Ag3Pd5 (space group Imm2) by PBEsol -> unit cell volume (16 atoms) 244.5 Å³, volume per atom 15.28 Å³
MgAg (space group #166) by SevenNet-0 (machine-learned potential) -> cell volume V (hexagonal axes, 6 atoms) 114.2 Å³
Fe₂RuAl₃ (space group #123) by r²SCAN (remark: doubtful: it relaxed to a cell whose proportions differ from the given one's by over 8%) -> cell volume 76.87 Å³, number of formula units Z 1, volume per atom 12.81 Å³
HfWO₄ (space group #12) by r²SCAN -> volume of the conventional unit cell 321.1 Å³, number of formula units Z 4, volume per atom 13.38 Å³
Sr₂CuF₆ (space group #4) by PBEsol -> volume of the unit cell (18 atoms) 269.6 Å³, volume per atom 14.98 Å³
TiAgGa₂ (space group #123) by rSCAN -> unit cell volume 63.33 Å³, number of atoms in the cell 4
InGa2TeSSe (space group Cm) by r2SCAN+D3(BJ) -> conventional cell volume 663.5 Å³, number of formula units Z 4, volume per atom 27.64 Å³
Bi₂RuFeO₆ (space group #146) by PET-OMat-S (machine-learned potential) -> conventional cell volume (hexagonal axes, 30 atoms) 397.1 Å³, volume per atom 13.24 Å³
Ba₃ZrTi₂O₉ (space group #164) by r2SCAN+rVV10 -> volume of the conventional unit cell (15 atoms) 199.3 Å³
BaPb₂ (space group #164) by vdW-DF2 -> volume of the conventional unit cell (3 atoms) 127.4 Å³
MnPd₂ (space group #12) by PBEsol (remark: not the ground state) -> unit cell volume 172.8 Å³, number of formula units Z 4
Cs₄AuICl₂ (space group #139) by r2SCAN+rVV10 -> unit cell volume 748.3 Å³, number of formula units Z 2